Calculated properties

| formula | symmetry | functional | unit cell volume (Z = 3) [Å³] | volume per atom [Å³] |
|---|---|---|---|---|
| GeNi | P-62m, No. 189 | r²SCAN | 83.52 | 13.92 |